Calculated properties

r2SCAN with HSE06 band edges gives substitutional zirconium on the yttrium site (ZrY) in tetragonal yttrium(III) phosphate a zero phonon line (hole capture at charge 0) of 5.18 eV, a relaxation energy (hole capture at charge 0) of 0.93 eV, a mean phonon energy (hole capture at charge 0) of 94 meV, a lower bound on the Huang Rhys factor (hole capture at charge 0) of 9.9, a classical barrier to nonradiative capture (hole capture at charge 0) of 4.86 eV and an emission peak if radiative (hole capture at charge 0) of 4.25 eV.